Simulation summary

crystal, symmetry, system, method, remark, result
Ra2PuO2(PO4)2, No. 12, -, r²SCAN+U, -, hull distance 0.0 meV/atom; mass per unit volume 6.18 g/cm3
Hg4SSeTe2, No. 121, +1.2% [110] uniaxial strain, r²SCAN, -, lattice parameter a 6.369 angstrom; c-axis lattice parameter 12.47 angstrom; mass per unit volume 7.676 g/cm3; average nearest-neighbor distance 2.673 angstrom; minimum first-shell coordination distance d_min of Hg 2.606 angstrom; longest Hg–X distance (X = first-shell neighbor) 2.818 angstrom
CaCd2ZnS4, R3m, -, HISS, doubtful: the cell is unstable against strain in DFT, C44 1.82 GPa; Poisson's ratio ν_H in the Hill approximation 0.428
Sr3As4, No. 43, -, r²SCAN+rVV10, -, shear modulus G 26 GPa; modulus of elasticity 65 GPa